Computed values

[r2SCAN] (1 1 0)-oriented half-Heusler TaCoSn surface (space group F4̄3m), TaCoSn termination above TaCoSn, from the bulk band edges: E_vac − E_CBM = 3.70 eV
[r2SCAN] Na5AuO4 (space group C2/m), at 300 K: lattice thermal conductivity κL of an individual 100 nm crystallite along the a axis = 5.2 W m⁻¹ K⁻¹, lattice thermal conductivity along the b axis within a single 100 nm grain = 4.1 W m⁻¹ K⁻¹, κL ∥ c (within one 100 nm grain) = 5.4 W m⁻¹ K⁻¹
[LAK] Mn₃Ga (space group Fm3̄m) (remark: not the ground state; doubtful: it includes the strain energy of another functional's geometry): E_form = 0.02 eV per atom
[HSE06+SOC] I-Cu₂WSe₄: ratio of electrical conductivity to relaxation time at 900 K without doping = 9.4e-05 ×10¹⁸ per Ω m s
[r2SCAN] CaPd₅Au₂ (space group I4/mmm): color coordinate L* = 78, CIE 1976 a* coordinate = 2, CIELAB yellow-blue coordinate b* = 2, C*ab = 3
[r2SCAN] ScAg4Sn (space group P6/mmm): Fermi-level density of states = 0.33 per eV per atom
[PBEsol] Ba₂GaAl (space group R3m), V_Ga⁰, 28 atoms per supercell: density of states within about 0.4 eV of the Fermi energy = 1.012 states/eV per atom
[a learned potential] amorphous Si55Al45 oxynitride with 28% N: mass density (ρ) = 2.748 g/cc, atomic density = 81.968 atoms/nm³, mean cation coordination number = 4.136
[r2SCAN] Y4Ir3Ga (space group Pmm2): E_form = -0.82 eV per atom
[PBEsol] IrCu2 (space group P-3m1), Ag substituting for Cu, 1 in 18: density of states within about 0.4 eV of the Fermi energy = 0.672 states/eV per atom
[HSE06] Cr₈N (space group Fm3̄m): average volume per atom = 10.7 A^3/atom
[r2SCAN] Gd₃Am₂O₁₀ (space group C2/m): magnetization M = 1.87 μB/atom
[optB88-vdW] H₃PO₄ (space group P2₁/c): calculated VBM–CBM gap = 5.90 eV
[r2SCAN] bixbyite In₂O₃, nearest-neighbor V_In–F_O pair: lowest energy found at a separation of 3.83 Å relative to the nearest-neighbor pair (charge state -2) = 0.82 eV, lowest energy found at a separation of 4.03 Å relative to the nearest-neighbor pair (charge state -2) = 0.91 eV, lowest energy found at a separation of 4.28 Å relative to the nearest-neighbor pair (charge state -2) = 0.89 eV, lowest energy found at a separation of 4.3 Å relative to the nearest-neighbor pair (charge state -2) = 0.92 eV, lowest energy found at a separation of 4.31 Å relative to the nearest-neighbor pair (charge state -2) = 0.76 eV, lowest energy found at a separation of 4.34 Å relative to the nearest-neighbor pair (charge state -2) = 0.80 eV
[r2SCAN] NaLa2RhO6 (space group P21/c): E_form = -2.46 eV per atom
[r2SCAN] NbVO5 (space group Pnma): calculated smallest direct gap = 2.36 eV